First-principles data

Crystal	Symmetry	Case	Functional	Theoretical minimum direct band gap [eV]
rhombohedral Sb2Se2Te	R3m	-	TASK	0.536
trigonal Cd5ZnS5Se	P3m1	-	evGW0@r2SCAN	2.345
Mg3GaN3	P63/mmc	-	OFR2	0.373
triclinic Li2HPS4	P1	-	B3LYP	4.140
monoclinic Cs2Li3I5	C2/m	at a pressure of 6 GPa	optB88-vdW	3.956
Li2PbGeS4	I-42m	-	DD-r2SCANH	3.403
PbSn2Te2Se	C2	-	HISS+SOC	0.369
CH4N2S	P21/c	at 4 GPa	rVV10	3.926
cubic InAl3Sb4	P-43m	at a pressure of 2 GPa	GW (G0W0@HSE06)	1.597
hexagonal RbScTe2	P6_3/mmc	-	GGA-PBEsol	1.310
RbH2I	Pmmn	-	DD-r2SCANH	7.377
KLiPdCl6	P312	-1.6% biaxial strain in the (11-20) plane	HSE06	2.742